PET-MAD-S 1.6 (machine-learned potential) gives Ba2Pd6SiAs (R-3m) a conventional cell volume (hexagonal axes) of 640.6 Å³ and a number of atoms in the cell of 30. PBEsol predicts that BaZnF2Cl2 (R-3m) has a unit cell volume (hexagonal axes, Z = 3) of 413.7 Å³ and a volume per atom of 22.98 Å³. PBE predicts that CaFeF5 (C2/c) has a unit cell volume (Z = 4) of 420.8 Å³ and a volume per atom of 15.03 Å³. r2SCAN gives Cs2RbGaF6 (Fm-3m) a cell volume of 767.2 Å³ and a number of formula units Z of 4. PET-MAD-S 1.6 (machine-learned potential) predicts that Nb10MoW (C2/m) has a unit-cell volume of 426.3 Å³ and a number of formula units Z of 2. r2SCAN+rVV10 predicts that Zr6Ni23 (Fm-3m) has a volume of the conventional unit cell of 1458 Å³ and a number of formula units Z of 4. r2SCAN predicts that PmErIn2 (Fm-3m) has a unit cell volume (16 atoms) of 429.0 Å³. PBEsol gives YScN2 (C2/m) a conventional cell volume of 204.5 Å³, a number of formula units Z of 4 and a volume per atom of 12.78 Å³. PBEsol gives AgLi2LaP2 (P-3m1) a unit cell volume (6 atoms) of 104.5 Å³. r2SCAN+rVV10 predicts that Cs3Cd2PuCl9 (P-3m1) has a unit cell volume of 462.9 Å³ and a number of atoms in the cell of 15. PBEsol predicts that CaMgCu2 (P4/mmm) has a volume of the unit cell of 72.38 Å³ and a number of formula units Z of 1. PET-OMAD-S (machine-learned potential) gives Ca2AgInSe4 (I-42m) a cell volume (Z = 2) of 491.8 Å³. PBE gives Ga2B2PSb3 (R3m) a volume of the unit cell (hexagonal axes, 24 atoms) of 526.4 Å³ and a volume per atom of 21.93 Å³. PBE predicts that ordered Cs2Te0.5Se2.5 (Cm) has a volume of the conventional unit cell of 823.4 Å³ and a number of atoms in the cell of 20. r2SCAN gives Cd3Se2S (Pm) a cell volume V of 332.7 Å³, a number of atoms in the cell of 12 and a volume per atom of 27.73 Å³. PBE gives NiRh (I41/amd) a unit cell volume of 102.1 Å³ and a number of atoms in the cell of 8. r2SCAN gives ordered Mg0.5Zn0.5MoN2 (P-3m1) a volume of the conventional unit cell (8 atoms) of 78.80 Å³. r2SCAN+rVV10 predicts that ordered AlSb0.5As0.5 (P-4m2) has a conventional cell volume (4 atoms) of 103.3 Å³. MS-PBEl gives TlLiCu2Br4 (I222) a cell volume of 498.4 Å³ and a number of formula units Z of 2. r2SCAN+rVV10 gives C17H19N (P-1) a cell volume of 634.9 Å³ and a number of atoms in the cell of 74. PET-OMAD-S (machine-learned potential) predicts that NaN3 (R-3m) has a unit cell volume (hexagonal axes, 12 atoms) of 175.8 Å³. r2SCAN gives InGa3P3Sb (R3m) a unit-cell volume (hexagonal axes) of 565.6 Å³ and a number of formula units Z of 3. SevenNet-l3i5 (machine-learned potential) predicts that CrFe2Al (P4/mmm) has a unit cell volume (Z = 1) of 45.47 Å³ and a volume per atom of 11.37 Å³. r2SCAN predicts that InI (Pm-3m) has a cell volume V (Z = 1) of 74.94 Å³. PBEsol predicts that TiMoC2 (R-3m) has a unit cell volume (hexagonal axes, 12 atoms) of 119.5 Å³. PBEsol gives MgLaRh4 (F-43m) a cell volume of 412.6 Å³ and a number of formula units Z of 4. r2SCAN gives Ti4MoC3N2 (P63/mmc) a cell volume V (20 atoms) of 197.2 Å³ and a volume per atom of 9.860 Å³. r2SCAN+rVV10 gives Hf2As2S7 (Pm) a cell volume (11 atoms) of 266.3 Å³ and a volume per atom of 24.21 Å³. r2SCAN gives CrAs2 (Pnnm) (remark: not the ground state; doubtful: it relaxed to a cell whose proportions differ from the given one's by over 8%) a unit-cell volume (6 atoms) of 109.9 Å³. SOGGA predicts that MgHN (Ama2) has a volume of the conventional unit cell (Z = 4) of 113.3 Å³. r2SCAN gives Ca3Al2As4 (C2/c) a unit cell volume of 870.8 Å³, a number of formula units Z of 4 and a volume per atom of 24.19 Å³. PET-MAD-S 1.6 (machine-learned potential) predicts that Zr2Cu2GeSiSb2 (P-4m2) has a conventional cell volume of 147.9 Å³, a number of formula units Z of 1 and a volume per atom of 18.49 Å³.